Simulation summary

| Compound | Symmetry | Theory | Total magnon bandwidth W_mag [meV] |
|---|---|---|---|
| Ba3 Fe2 La1 O9 | #164 | DFT (r2SCAN) | 114 |